Calculated properties

1. 1T-TiSe2, p-type conduction: HSE06 + SOC Seebeck coefficient at 300 K (doping 1e+18 per cm³) -15 μV/K, Seebeck coefficient at 300 K (doping 1e+19 per cm³) -14 μV/K, Seebeck coefficient at 300 K (doping 1e+20 per cm³) 4 μV/K, Seebeck coefficient at 300 K (doping 1e+21 per cm³) 18 μV/K
2. Y2Ni4Zn5 in Fmmm: DFT (r2SCAN) field gradient Vzz (Y) 11.5 ×10²¹ V/m², field gradient's asymmetry (Y) 0.00, field gradient Vzz (Ni) 2.13 ×10²¹ V/m², field gradient's asymmetry (Ni) 0.59, quadrupole coupling size (Ni) 8.36 MHz, highest NQR line (Ni) 4.41 MHz
3. benitoite (BaTiSi3O9), p-type conduction: r²SCAN + SOC Seebeck coefficient at 900 K (doping 1e+18 per cm³) 798 μV/K, Seebeck coefficient at 900 K (doping 1e+19 per cm³) 600 μV/K, Seebeck coefficient at 900 K (doping 1e+20 per cm³) 402 μV/K, Seebeck coefficient at 900 K (doping 1e+21 per cm³) 205 μV/K
4. SrPdIn in C2/m, monoclinic: DFT (r2SCAN) mean Bader charge (Sr) 1.36 e, mean Bader charge (Pd) -1.01 e, mean Bader charge (In) -0.35 e